## Al3GaSb2Bi2 (Fmm2), -2% uniaxial deformation along [010]
CAM-B3LYP+SOC results
wavenumber of the lowest-lying optical phonon at the Brillouin zone centre (negative if imaginary): 65.18 1/cm

## SrZn2Ga (R-3m)
PET-OMAD-S (machine-learned potential) results
wavenumber of the lowest-lying optical phonon at the Brillouin zone centre (negative if imaginary): 26.10 1/cm

## NbTi2SiC4 (P3m1)
HISS results
wavenumber of the lowest-lying optical phonon at the Brillouin zone centre (negative if imaginary): 103.3 1/cm

## KCaYF6 (P-6)
r2SCAN results
wavenumber of the lowest-lying optical phonon at the Brillouin zone centre (negative if imaginary): 69.17 1/cm
average electronic part of the relative permittivity: 2.327
n_avg (long-wavelength limit, mean over directions): 1.526
double refraction (ne − no): 0.023

## GaAl3N2Bi2 (Cmm2)
HSE06 results
wavenumber of the lowest-lying optical phonon at the Brillouin zone centre (negative if imaginary): -80.83 1/cm

## Y2Ag2Te (P-6m2)
PBEsol results
wavenumber of the lowest-lying optical phonon at the Brillouin zone centre (negative if imaginary): 47.32 1/cm

## Li2SnGeTe4 (Fmm2)
r2SCAN results
wavenumber of the lowest-lying optical phonon at the Brillouin zone centre (negative if imaginary): 36.74 1/cm

## Mg2CuSn (P4/mmm)
HSE06 results
remark: doubtful: it relaxed to a cell whose proportions differ from the given one's by over 8%
wavenumber of the lowest-lying optical phonon at the Brillouin zone centre (negative if imaginary): 84.33 1/cm

## WO2 (Fm-3m), +1% biaxial strain in the (001) plane, other dimensions held
HSE06 results
wavenumber of the lowest-lying optical phonon at the Brillouin zone centre (negative if imaginary): -274.5 1/cm

## Li2CdI4 (Cmmm)
PBEsol results
wavenumber of the lowest-lying optical phonon at the Brillouin zone centre (negative if imaginary): 44.82 1/cm
average electronic part of the relative permittivity: 4.827
n_avg (long-wavelength limit, mean over directions): 2.197

## CoMn2Ni (P4/mmm), on the lattice of CoPt2Ni
HISS results
remark: doubtful: a control may not isolate what it is meant to, or may not be quite as described
wavenumber of the lowest-lying optical phonon at the Brillouin zone centre (negative if imaginary): 172.6 1/cm

## Mg3Cd4Se7 (R3m)
PBEsol results
wavenumber of the lowest-lying optical phonon at the Brillouin zone centre (negative if imaginary): 20.14 1/cm

## Sr2CoGe (R3m)
MACE-MPA-0 (machine-learned potential) results
wavenumber of the lowest-lying optical phonon at the Brillouin zone centre (negative if imaginary): 69.78 1/cm

## Lu2AsBi (R-3m), -1.2% isotropic strain within the (0001) plane
r2SCAN results
wavenumber of the lowest-lying optical phonon at the Brillouin zone centre (negative if imaginary): 86.50 1/cm

## Ge2SeTe (I-42d)
PET-OMat-S (machine-learned potential) results
wavenumber of the lowest-lying optical phonon at the Brillouin zone centre (negative if imaginary): -73.46 1/cm

## Pb4GeSn3 (Cmm2)
r2SCAN results
wavenumber of the lowest-lying optical phonon at the Brillouin zone centre (negative if imaginary): 13.57 1/cm